Calculated properties

With r2SCAN, we obtain for NaW2O6F [Imma] a crystallographic density D_x of 6.22 g/cm^3 and a cohesive energy of 5.79 eV atom⁻¹. With PBEsol, we obtain for AlB3N4 [P-43m] a crystallographic density D_x of 3.441 g/cm^3, a nearest-neighbor distance averaged over all atoms of 1.637 angstrom, a lattice constant a of 3.819 angstrom and a mean bond length between the Al site and its 4 nearest neighbours of 1.778 angstrom. Calculations on Ti3Bi [Pm-3n] with r2SCAN yield a crystallographic density D_x of 7.81 g/cm^3, a cohesive energy of 4.27 eV atom⁻¹ and a DOS(E_F) of 0.53 per eV per atom. With PBEsol, we obtain for Ag2PPd4 [P4/mmm] a crystallographic density D_x of 10.49 g/cm^3 and a DOS(E_F) of 0.33 per eV per atom. Calculations on As2Au3Rb3 [R-3m] with r2SCAN yield a crystallographic density D_x of 6.81 g/cm^3, a formation energy ΔE_cp relative to the most competing phases of -71 meV per atom and a cohesive energy of 2.86 eV atom⁻¹. With r2SCAN, we obtain for GdTe2 [Pbcm] a crystallographic density D_x of 7.08 g/cm^3, a formation energy ΔE_cp relative to the most competing phases of 43 meV per atom, a cohesive energy of 4.21 eV atom⁻¹ and a DOS(E_F) of 0.42 per eV per atom. Calculations on Ca2In3Al [P3m1] with r2SCAN yield a crystallographic density D_x of 4.84 g/cm^3, a formation energy ΔE_cp relative to the most competing phases of 14 meV per atom, a cohesive energy of 3.01 eV atom⁻¹ and a DOS(E_F) of 0.13 per eV per atom. With r2SCAN, we obtain for Cd3BeTe4 [P-4m2] a crystallographic density D_x of 5.59 g/cm^3, a formation energy ΔE_cp relative to the most competing phases of 48 meV per atom and a cohesive energy of 2.51 eV atom⁻¹. Calculations on O7Ta8V2W2 [Cmmm] with PBE yield a crystallographic density D_x of 13.46 g/cm^3, a formation energy ΔE_cp relative to the most competing phases of 34 meV per atom, a cohesive energy of 7.49 eV atom⁻¹ and a DOS(E_F) of 0.33 per eV per atom. Calculations on Ba2RhGe [Amm2] with r2SCAN yield a crystallographic density D_x of 5.90 g/cm^3, a cohesive energy of 3.88 eV atom⁻¹ and a DOS(E_F) of 0.63 per eV per atom. Calculations on AuInLu [P-6m2] with r2SCAN yield a crystallographic density D_x of 12.15 g/cm^3, a formation energy ΔE_cp relative to the most competing phases of 100 meV per atom, a cohesive energy of 4.08 eV atom⁻¹ and a DOS(E_F) of 0.32 per eV per atom. Calculations on perovskite F3FeNa with r2SCAN yield a crystallographic density D_x of 3.75 g/cm^3, a formation energy ΔE_cp relative to the most competing phases of 27 meV per atom and a cohesive energy of 4.30 eV atom⁻¹. With PBE0, we obtain for Ca4Zr3Nb2F30 [C2/m] a crystallographic density D_x of 2.55 g/cm^3 and a formation energy ΔE_cp relative to the most competing phases of 15 meV per atom. Calculations on Ba2CuO6U [I4/m] with r2SCAN yield a crystallographic density D_x of 7.51 g/cm^3, a formation energy ΔE_cp relative to the most competing phases of 19 meV per atom and a cohesive energy of 5.88 eV atom⁻¹. With r2SCAN, we obtain for NaAlGe2As4 [I-4] a crystallographic density D_x of 4.18 g/cm^3, a formation energy ΔE_cp relative to the most competing phases of 159 meV per atom and a cohesive energy of 3.16 eV atom⁻¹. Calculations on PScZr [Pnma] with r2SCAN yield a crystallographic density D_x of 4.79 g/cm^3, a formation energy ΔE_cp relative to the most competing phases of 53 meV per atom, a cohesive energy of 5.53 eV atom⁻¹ and a DOS(E_F) of 0.53 per eV per atom.